Computed values

Th(NO3)2(OH)2·2H2O [C2/c] by r2SCAN+rVV10 => quadrupole coupling size (N) 0.267 MHz, highest NQR line (N) 0.263 MHz
RbNa2Sn2Cl7 [Imm2] by r2SCAN+rVV10 shifted to the HSE06 gap => calculated onset above band gap 0.00 eV, onset of direct absorption at 10 per μm 3.10 eV, direct absorption at 589 nm 0.00 per μm, efficiency of an ideal solar cell 0.5 μm thick by direct absorption 11.3 %
ZrTe3 [P21/m] by rev-vdW-DF2 => elongation of the equilibrium shape 1.83, flatness of the equilibrium shape 1.85, share of the equilibrium shape on its main form of face 48 %, mean surface energy of the equilibrium shape 0.35 J/m², formation energy of a 5 nm particle -0.620 eV per atom, sphericity of the equilibrium shape 0.78
ZnBeS2 [I-42d] by r2SCAN shifted to the HSE06 gap => onset of direct absorption at 1 per μm 4.78 eV, calculated onset above band gap 0.64 eV, onset of direct absorption at 10 per μm 5.29 eV, direct absorption at 589 nm 0.00 per μm, efficiency of an ideal solar cell 0.5 μm thick by direct absorption 0.0 %
RuPt [P4/mmm], applied [100]–[001] shear of +1.8% by HSE06 (remark: without LO-TO splitting) => top optical phonon 210 cm-1
MoCoGe [Pnma] by r2SCAN => largest atomic moment 0.72 μB, magnetisation 0.29 T, size of the spin polarisation at Fermi level 36 %, lead of parallel spins over the best other order 13 meV per magnetic atom
Sn4(CO3)I6·H2O [P21/m], (001) surface by r2SCAN+rVV10 => surface semilocal ionisation energy 5.11 eV, surface semilocal electron affinity 2.85 eV
Rb2U3MoO12 [C2/m] by r2SCAN+U => mean spins with what they induce (Mo) 2 μB